| Compound | Symmetry | Method | Remark | Result |
|---|---|---|---|---|
| Ti$_{2}$Cu$_{2}$La$_{2}$Ba$_{2}$O$_{11}$ | P4/mmm | HSE06 | - | electronic permittivity 5.00; refractive index 2.24; birefringence 0.120; reflectance below the gap 0.146; electronic polarisability 33.4 Å³ per formula unit |
| Al$_{7}$Co$_{2}$Mn$_{2}$ | C2/m | r2SCAN | - | states at the Fermi level per eV per atom of its element (Mn 3d) 0.44; states at the Fermi level per eV per atom of its element (Co 3d) 0.43; states at the Fermi level per eV per atom of its element (Al 3p) 0.10 |
| La2TiPd3As4 | P-4m2 | r2SCAN | - | states at the Fermi level per eV per atom of its element (La 5d) 0.42; states at the Fermi level per eV per atom of its element (La 4f) 0.093; states at the Fermi level per eV per atom of its element (Ti 3d) 1.40; states at the Fermi level per eV per atom of its element (Pd 4d) 0.21; states at the Fermi level per eV per atom of its element (As 4s) 0.037; states at the Fermi level per eV per atom of its element (As 4p) 0.21 |
| Co$_{6}$WTa$_{3}$ | P1 | EAM (force field) | doubtful: it relaxed to a cell whose proportions differ from the given one's by over 8% | volume 13.3 Å³ per atom |
| InGa3As2Bi2 | Amm2 | AM05 | doubtful: it includes the strain energy of another functional's geometry | formation energy -0.06 eV per atom |
| wallisite (TlPbCuAs2S5) | - | r2SCAN+rVV10 | - | magnetic moment 0.00 μB per atom |
| AgLaOSe | P4/nmm | r2SCAN+D3(BJ) | - | lowest optical phonon at the zone centre (negative if imaginary) 45.36 cm⁻¹; mean electronic relative permittivity 6.766; long-wavelength refractive index (mean over directions) 2.601 |
| CdTeAt | C2/m | r2SCAN+rVV10 | - | volume 38.4 Å³ per atom |
| MnBa$_{2}$N$_{3}$ | Cmce | r2SCAN | - | formation energy -0.85 eV per atom |
| Hf$_{2}$PSe$_{2}$ | R-3m | r2SCAN+rVV10 | - | formation energy -1.50 eV per atom |
| GaIr$_{2}$MgSr$_{2}$ | Ibam | r2SCAN | - | quadrupole coupling size (Mg) 1.26 MHz; highest NQR line (Mg) 0.371 MHz; field gradient Vzz (Ga) -0.89 ×10²¹ V/m²; field gradient's asymmetry (Ga) 0.70; quadrupole coupling size (Ga) 3.70 MHz; highest NQR line (Ga) 1.99 MHz |
| Y4Rh7As6 | Im-3m | r2SCAN | - | bulk modulus 148 GPa |
| Mg4PbSi | P4/mmm | r2SCAN | - | formation energy -0.16 eV per atom |
| barium hexafluoroarsenate | P1 | r2SCAN+rVV10 | - | layer thickness between outermost nuclei 7.52 Å; layer spacing in the crystal 9.14 Å; shortest contact between layers 2.80 Å |
| ScP$_{2}$S$_{6}$ | R3 | r2SCAN+rVV10 | - | exfoliation energy 16.6 meV/Å²; exfoliation energy 59 meV/atom; exfoliation energy from a better stacking 17.3 meV/Å²; layer states at Fermi level 0.70 per eV per atom; layer work function 6.90 eV |
| intermetallic La5Al2Bi | #140 | r2SCAN | - | electrons per atom (filled shells, Bi 6s) 1.6; band centre from the Fermi level (filled shells, Bi 6s) -10.98 eV; electrons per atom (filled shells, Bi 6p) 3.6; band centre from the Fermi level (filled shells, Bi 6p) -2.63 eV |